Computed values

When Li3TaO4 (C2/c) is calculated with r2SCAN meta-GGA, the crystal density is 5.95 g/cm³, the decomposition energy (negative if stable) is 9 meV/atom and the cohesive energy is 5.71 eV/atom.
When Ru₄OsIr₃ (Cmmm, orthorhombic) is calculated with DFT (PBE), the crystal density is 17.23 g/cm³, the decomposition energy (negative if stable) is 40 meV/atom, the cohesive energy is 7.18 eV/atom and the density of states at the Fermi level is 0.89 per eV per atom.
When HfSe₂S₃ (Cmcm, orthorhombic) is calculated with r²SCAN+rVV10, the volume per atom is 24 Å³ per atom.
When a sheet of In6Te3Se2S (Cm) (2 layers) is calculated with PET-OMat-S+D3(BJ) (machine-learned potential), the cleavage energy is 0.3 J/m^2.